CoNi$_4$Si$_3$Y$_2$ (No. 115), at 4 gigapascals by PET-OMat-S (machine-learned potential) → V/N 14 Å^3/atom
Ge$_4$SiSn$_7$ (No. 156) by OFR2 → theoretical band gap 0.0 eV
GeSnSr$_2$Zn$_2$ (No. 187) by DFT-r2SCAN → frequency of the lowest Γ-point optical mode (negative values denote imaginary frequencies) 65.91 cm^-1
AlAs$_4$Ga$_4$Sb (No. 160), neutral As vacancy (site 2 of 4), pure-element reservoirs, 30-atom supercell by DFT-HSE06 (remark: doubtful: it includes the strain energy of another functional's geometry) → defect formation enthalpy ΔH$_f$ 4.6 eV
AsBiMo (No. 36) by vdW-DF3-opt2 (remark: doubtful: it includes the strain energy of another functional's geometry) → ΔE$_f$ 0.2 eV atom⁻¹
Nb$_4$Sn$_2$V (No. 166) by DFT-r2SCAN → resistivity × MFP, worst axis 31.4 ×10⁻¹⁶ Ω m², current spin polarization 36 %
Be$_4$HfN$_4$ (No. 160) by DFT-r2SCAN → volumetric mass density 5.90 g/cm^3, decomposition energy (negative if stable) 164 meV/atom, cohesive energy E$_c$ 5.75 eV atom⁻¹
AgGa$_3$Zn$_2$ (No. 70) by DFT-r2SCAN → average QTAIM atomic volume of Ag 19.0 Å^3, average QTAIM atomic volume of Zn 15.2 Å^3, average QTAIM atomic volume of Ga 17.1 Å^3